hybrid DFT (HSE06) predicts that Pt5Ir (space group C2/m, No. 12) has a volume of the conventional unit cell of 179.4 Å³, a number of atoms in the cell of 12 and a volume per atom of 14.95 Å³.

PET-MAD-S 1.6 (machine-learned potential) predicts that Cu3Se2 (space group Cmm2) has a unit cell volume of 346.9 Å³ and a number of atoms in the cell of 20.

rev-vdW-DF2 gives CuSbTe (space group C2/m) a unit cell volume of 334.4 Å³ and a number of formula units Z of 4.

DFT (PBE) gives B6N3As2P (space group P31m) a unit cell volume (Z = 1) of 114.4 Å³.

r²SCAN+SOC gives Mg3Si2 (space group P4/mbm) a volume of the conventional unit cell (Z = 2) of 190.4 Å³ and a volume per atom of 19.04 Å³.

PW91 predicts that rock-salt indium nitride (space group Fm-3m, No. 225) has a cell volume of 104.4 Å³ and a number of formula units Z of 4.

SevenNet-l3i5 (machine-learned potential) predicts that AlCuPd2 (space group Fm-3m, No. 225) has a cell volume of 224.2 Å³ and a number of formula units Z of 4.

DFT (PBEsol) predicts that BeLiAs (space group P4/nmm, No. 129) has a unit cell volume (6 atoms) of 85.02 Å³.

r²SCAN+rVV10 gives La3As2 (space group P-3m1, No. 164) a unit-cell volume (5 atoms) of 167.3 Å³.

SCAN gives Al2NiCo (space group Fm-3m, No. 225) a unit cell volume of 185.1 Å³ and a number of atoms in the cell of 16.

DFT (PBE) gives NbSc2BaO6 (space group R32, No. 155) a volume of the unit cell (hexagonal axes) of 411.5 Å³ and a number of formula units Z of 3.

r²SCAN+rVV10 gives (C2H7ON4)(C2N3) (space group C2/c) a cell volume V (152 atoms) of 1427 Å³.